First-principles data

Formula, Symmetry, Theory, Result
Ag₅Sb, "C2/m, #12", r2SCAN, average Bader charge of Ag 0.00 e; average Bader charge of Sb 0.02 e
HfZrNiRh, "F4̄3m, #216", r2SCAN, average Bader charge of Hf 1.49 e; average Bader charge of Zr 1.51 e; average Bader charge of Ni -1.13 e; average Bader charge of Rh -1.87 e
Sc₂AuAl₃, "Pmm2, #25", r2SCAN, average Bader charge of Sc 1.46 e; average Bader charge of Au -2.49 e; average Bader charge of Al -0.15 e
Ag₃CuRh₂O₆, "C2/m, #12", r²SCAN+U, average Bader charge of Ag 0.52 e; average Bader charge of Cu 1.31 e; average Bader charge of Rh 1.45 e; average Bader charge of O -0.96 e